Within PBEsol, Hf_Sc in scandium digermanide (ScGe2) (C2/c) (1 out of 10) is found to have a substitutional energy of 0.11 eV.

K2Na3P3O10 (C2/c) was studied in r²SCAN, where its highest polar LO phonon frequency equals 1240 cm-1.

Pd2Pt (Immm) was studied in optB86b-vdW, where its computed VBM–CBM gap equals 0.00 eV.

Within RPA+ on r2SCAN's orbitals, Pt interstitial migration in monoclinic zirconia (q = +2) (remark: this method missed its lab check) is found to have a barrier height for migration in the [1 0 1] direction of 3.85 eV.

Within HSE06, Ga_In^{×} (next to 1 Ga, 2 Se and 1 Te) in a sheet of In2Ga4Te5Se (simulation box of 36 atoms) (remark: doubtful) is found to have a conduction band minimum below the vacuum level of 3.44 eV.

Ca2Sn3O8 (P63mc) was studied in r²SCAN, where its gravimetric heat capacity at constant volume (298 K) equals 0.443 J/(g K).

La2PdAu2 (C2/m) was studied in r²SCAN, where its ρ × λ (worst axis) equals 33.5 ×10⁻¹⁶ Ω m².

Within MS2, monocalcium aluminate (CaAl2O4) (P6322) is found to have an effective mass of electrons of 0.44 mₑ.

Within r²SCAN, ScZrNi2Al4 (Amm2) is found to have a principal component of the electric field gradient at the scandium site of -2.59 ×10²¹ V/m², an asymmetry parameter of the electric field gradient at Sc of 0.55, a modulus of the scandium nuclear quadrupole coupling e²Qq/h of 13.8 MHz, a highest-frequency Sc NQR line of 2.86 MHz, a principal component of the electric field gradient at the zirconium site of -6.93 ×10²¹ V/m² and an asymmetry parameter of the electric field gradient at Zr of 0.64.

Mg_Ga in Lu5GaS9 (P-1) was studied in r2SCAN with HSE06 band edges, where its emission bandwidth at 300 K for electron capture by a center of charge 0 equals 0.44 eV.

InAl2As3 (Cc) was studied in r2SCAN+rVV10, where its DOS effective mass md* of the conduction band equals 0.35 mₑ, its effective density of states in the conduction band at 300 K equals 5.2e+18 cm⁻³, its CB1–CB2 separation equals 0.23 eV, its effective mass of holes equals 0.52 mₑ, its mdh* equals 1.4 mₑ and its effective density of states in the valence band at 300 K equals 4e+19 cm⁻³.

Within PBEsol+DMFT, SrMoPO2 (P4/mmm) (4 GPa) is found to have a maximum dynamically screened moment of a d shell in the paramagnetic state of 0.189 μB, a largest unscreened (instantaneous) d-shell local moment of 1.715 μB and a ratio of the quasiparticle effective mass to the band mass of 1.144.